First-principles data

According to r²SCAN, Cs4Al2O5 (space group Pnma, no. 62) has a unit cell volume (Z = 4) of 928.0 Å³.